First-principles data

PET-OMat-S (machine-learned potential) run on CsVSSe2 in P-1 finished: volume of the conventional unit cell (Z = 2) = 313.0 Å³, volume per atom = 31.30 Å³
r2SCAN run on Yb₄SeS₃ in #221 finished: volume of the conventional unit cell = 178.4 Å³, number of formula units Z = 1
rigid-ion Morse (force field) run on Li₂CoTiO₄ in #12 finished: volume of the conventional unit cell (16 atoms) = 149.0 Å³, volume per atom = 9.312 Å³
OFR2 run on Li2Zn in Cmcm finished: volume of the conventional unit cell (Z = 4) = 180.8 Å³, volume per atom = 15.06 Å³
r²SCAN+rVV10 run on OsAs₂P₂ in #14 finished: volume of the conventional unit cell (Z = 2) = 169.8 Å³
RPBE run on NdB₄ (neodymium tetraboride) in #127 finished: volume of the conventional unit cell = 219.8 Å³, number of atoms in the cell = 20, volume per atom = 10.99 Å³
PET-OMAD-S (machine-learned potential) run on HfTiMo₂ in #123 finished: volume of the conventional unit cell = 66.05 Å³, number of formula units Z = 1
vdW-DF-C09 run on Nb2MoB6 in R-3m finished: volume of the conventional unit cell (hexagonal axes, 27 atoms) = 244.1 Å³